DFT results

crystal; space group; method; result
GeRu2O6; P-421m; DFT-r2SCAN; unit-cell volume (Z = 2) 182.7 Å³
CsGeBr3; Cmcm; r2SCAN+rVV10; "unit cell volume 679.2 Å³; number of formula units Z 4"
HfPtS4; P-3m1; r2SCAN+rVV10; volume of the unit cell (6 atoms) 123.6 Å³
V5Ge; Cmmm; PET-OMAD-S (machine-learned potential); "unit cell volume 156.2 Å³; number of formula units Z 2"